Computed values

| formula | space group | functional | result |
|---|---|---|---|
| hexagonal Zr6AuSn2 | P-62m | GGA-PBEsol | volume of the unit cell (Z = 1) 195.8 Å³; volume per atom 21.75 Å³ |
| Cd3S2Te | I-4m2 | GGA-PBEsol | volume of the unit cell 331.1 Å³; number of formula units Z 2 |